DFT results

Task: estimate the optB86b-vdW result for ordered Sc₀.₅Ga₀.₅N in R3̄m, No. 166 (uniaxially strained by +1.6% along [112̄0]).
Answer: E_strain 2.150 meV per atom and uniaxial stress (+ tensile, − compressive) 4.136 GPa

Q: What does GAM give for Hg₂MgSTe₂ in I4̄m2, No. 119 (under biaxial strain of +1% in the (110) plane)?
A: The E_strain is 0.636 meV per atom and the mean in-plane stress σ_∥ (positive = tensile) is 0.345 GPa.